Calculated properties

orthorhombic Ca(NH3)2(BH4)2 (#60)
functional: r2SCAN+rVV10 and r2SCAN
electron Frohlich coupling: 2.91
electron polaron binding: 141 meV
electron polaron mass: 1.4 m_e
hole Frohlich coupling: 5.43
hole polaron binding: 276 meV
mean longitudinal polar phonon: 47 meV

orthorhombic ordered Ga0.5Al0.5BSb2 (#38)
functional: GGA-PBEsol
lowest optical phonon at the zone centre (negative if imaginary): 50.10 cm⁻¹
mean lattice thermal conductivity at 300 K: 32.35 W/(m K)
mean lattice thermal conductivity at 300 K with a single isotope of each element: 33.71 W/(m K)

rhombohedral CaPd(BO3)2 (#148)
functional: r2SCAN shifted to the HSE06 gap
refractive index at long wavelengths: 2.19
electronic permittivity: 4.80
refractive index at 589 nm: 2.33
birefringence at long wavelengths: 0.294
birefringence at 589 nm: 0.372
Abbe number: 10

orthorhombic Na2CaMgBi2 (#26)
functional: r2SCAN shifted to the HSE06 gap + SOC
refractive index at long wavelengths: 4.05
electronic permittivity: 16.4
refractive index at 589 nm: 4.06
birefringence at long wavelengths: 0.926
birefringence at 589 nm: 0.265
onset of direct absorption at 1 per μm: 0.43 eV

tetragonal LaHfRh2 (#123)
functional: r²SCAN
unscreened plasma energy of free electrons: 4.48 eV
lowest plasmon: 11.85 eV
plasmonic quality −ε1/ε2 at 633 nm: 0.23
sunlight absorbed by an opaque piece: 41 %
daylight through a 10 nm film: 28 %
width of hyperbolic range: 0.00 eV

triclinic C13H10F2N2O3 (#2)
functional: r2SCAN+rVV10
volume: 10 Å³/atom

trigonal Pd2AuSn2 (#156)
functional: r²SCAN
electrons per atom (filled shells, Pd 4d): 9.4
band centre from the Fermi level (filled shells, Pd 4d): -3.43 eV
electrons per atom (filled shells, Au 5d): 9.7
band centre from the Fermi level (filled shells, Au 5d): -4.54 eV
electrons per atom (filled shells, Sn 5s): 1.5
band centre from the Fermi level (filled shells, Sn 5s): -7.54 eV

trigonal Rb3EuSb2O6 (#164)
functional: HSE
calculated least direct gap: 2.79 eV

hexagonal Sc3IrGa3Ge2 (#189)
functional: r²SCAN
bulk modulus: 113 GPa

tetragonal CsEuBi (#129)
functional: HSE
calculated band gap: 1.3 eV

SrHfO3 (C2/m)
functional: GGA-PBEsol
lowest optical phonon at the zone centre (negative if imaginary): 91.65 cm⁻¹
mean lattice thermal conductivity at 300 K: 6.547 W/(m K)
mean lattice thermal conductivity at 300 K with a single isotope of each element: 6.561 W/(m K)
lab value: SrHfO3 (orthorhombic perovskite, Pnma): thermal conductivity = 4.54 W/(m K) (ceramic, 298 K, 91% dense, laser flash)

trigonal Cs2Ga6Ge3S14 (#164)
functional: r2SCAN+rVV10
quadrupole coupling size (Ga): 14.5 MHz
highest NQR line (Ga): 7.24 MHz

Ba2RhTaO6 (Fm-3m)
functional: GGA-PBEsol
remark: doubtful
mean electronic relative permittivity: 6.746
mean lattice thermal conductivity at 300 K: 8.838 W/(m K)
mean lattice thermal conductivity at 300 K with a single isotope of each element: 8.871 W/(m K)
long-wavelength refractive index (mean over directions): 2.597

Zn0.125Cd0.875Te–Hg0.3125Mg0.6875Te heterointerface, (001) orientation, at the in-plane lattice constant of Zn0.25Cd0.75Te
functional: HSE06 + SOC
electron barrier from the first layer into the second: 0.0747 eV
hole barrier from the first layer into the second: 0.259 eV
calculated first layer's gap: 1.30 eV
calculated second layer's gap: 1.64 eV

triclinic C6H6B2O4F2 (#2)
functional: r2SCAN+rVV10
electron effective mass: 1.20 m_e

monoclinic In4Sn3Bi2 (#12)
functional: r2SCAN+rVV10
interband ε2 (0.5 eV): 184
interband ε2 (0.75 eV): 121
interband ε2 (1 eV): 82
interband ε2 (1.25 eV): 60
interband ε2 (1.5 eV): 43
interband ε2 (2 eV): 24

trigonal Tl2Te (#164)
functional: HLE16
calculated smallest direct gap: 1.605 eV

tetragonal BaRu2AsP (#107)
functional: SOGGA
volume: 20 Å³/atom

B2 TiCo (#221)
functional: GGA-PBE
lattice constant a: 2.985 Å
lab value: a = 2.986 Å (CsCl type)

V4Mo3 (R-3m)
functional: r²SCAN
elastic constant (C11): 291 GPa
elastic constant (C12): 193 GPa
elastic constant (C13): 199 GPa
elastic constant (C33): 289 GPa
elastic constant (C44): 86.6 GPa
elastic constant (C14): -35.9 GPa

orthorhombic Ca2In (#62)
functional: r²SCAN
reflectance (450 nm): 58 %
reflectance (550 nm): 60 %
reflectance (633 nm): 57 %
reflectance (650 nm): 58 %

orthorhombic Ta6Fe5Rh (#71)
functional: r²SCAN
electrons per atom (filled shells, Ta 5d): 4.0
band centre from the Fermi level (filled shells, Ta 5d): -2.86 eV
electrons per atom (filled shells, Fe 3d): 6.8
band centre from the Fermi level (filled shells, Fe 3d): -2.23 eV
electrons per atom (filled shells, Rh 4d): 8.1
band centre from the Fermi level (filled shells, Rh 4d): -4.01 eV

monoclinic Ac2SnBr8 (#12)
functional: r2SCAN+rVV10
mean Bader basin volume (Ac): 24.8 Å³
mean Bader basin volume (Sn): 23.7 Å³
mean Bader basin volume (Br): 37.1 Å³

trigonal Ca6N3I2Br (#164)
functional: r²SCAN
bulk modulus: 57 GPa

monoclinic AgBi2Te4 (#12)
functional: r2SCAN+rVV10
volume: 32 Å³/atom

Heusler Co2MnSi (#225), Si 2p photoelectron line, reference: silicon, in space group 227
functional: r²SCAN
binding energy from the Fermi level: 99.39 eV
binding energy shift: 0.60 eV
initial state part of the shift: 0.69 eV
screening part of the shift: -0.09 eV

La3CuO (Pnma)
functional: r²SCAN
volume: 24 Å³/atom

Mn5Co8Ga3 (R-3m)
functional: r²SCAN
elastic constant (C11): 341 GPa
elastic constant (C12): 100 GPa
elastic constant (C13): 77.6 GPa
elastic constant (C33): 375 GPa
elastic constant (C44): 91.7 GPa
elastic constant (C14): 44.5 GPa

orthorhombic Sc6Ru5Pt (#65)
functional: r²SCAN
plasma frequency: 6.15 eV
rms Fermi velocity: 6.75 ×10⁵ m/s
resistivity times mean free path: 9.23 ×10⁻¹⁶ Ω m²
lowest plasma frequency: 5.99 eV
highest plasma frequency: 6.36 eV
resistivity times mean free path along best axis: 8.67 ×10⁻¹⁶ Ω m²

rhombohedral ZnBe4Te4Se (#160)
functional: HSE
formation energy: -0.6 eV/atom

Rb2Ti4O9 (C2/m)
functional: r²SCAN
formation energy: -3.1 eV/atom

hexagonal Pd6Sn2Ge (#189), species: H2O O2, start: crystal
functional: r²SCAN
energy given off on taking up H2O: 0.64 eV per molecule
mass that the first step takes up as H2O: 0.00 %
energy given off on taking up O2: 4.72 eV per molecule
mass that the first step takes up as O2: 2.2 %